Computed values

ordered Hf0.25Ti0.75O2 (space group Immm, #71), +1.6% uniaxial strain along [100]; GFN1-xTB (tight binding); orientationally averaged effective hole mass (harmonic average): 0.782 m₀; elastic strain energy: 1.916 meV atom⁻¹; uniaxial stress (tension positive): 3.891 GPa
MgRh2O4 (space group Pnma, #62); r²SCAN; mean Bader atomic volume of magnesium: 4.9 Å3; mean Bader atomic volume of rhodium: 11.7 Å3; mean Bader atomic volume of oxygen: 10.5 Å3
RuRh2IrGa4 (space group R-3m, #166); r²SCAN; NN Rh–Ga separation: 2.58 angstrom; NN Ru–Ga separation: 2.58 angstrom; NN Ir–Ga separation: 2.61 angstrom
half-Heusler ScPdSb (space group F-43m, #216), substitutional tin impurity at the antimony site (Sn_Sb); r2SCAN with HSE06 band edges (remark: Its formation energy is below zero at every Fermi level, so either the crystal takes up this defect in bulk, or a competing phase that would limit it isn't listed); acceptor ionization energy (−1/0): 0.02 eV; acceptor level (−1/0) below Ec: 0.45 eV
PaPdCu4 (space group F-43m, #216); r²SCAN; g(EF): 0.63 per eV per atom
La7SnCl12 (space group R-3, #148); r2SCAN+rVV10; number of electrons in occupied 5d states per La atom: 1.7; centroid of the occupied La 5d PDOS (EF = 0): -3.58 eV; number of electrons in occupied 4f states per La atom: 0.2; centroid of the occupied La 4f PDOS (EF = 0): -3.22 eV; number of electrons in occupied 5s states per Sn atom: 1.3; centroid of the occupied Sn 5s PDOS (EF = 0): -7.48 eV
BaAgSeF (space group P4/nmm, #129), +3% uniaxial strain along [100]; LDA; lowest ω_opt(Γ) (< 0 if imaginary): 46.98 cm-1
L21 TiMnCo2; r2SCAN with spin–orbit coupling; Ti orbital moment for magnetization along the a axis: -0.012 μB; Mn orbital moment for magnetization along the a axis: 0.009 μB; Co orbital moment for magnetization along the a axis: 0.040 μB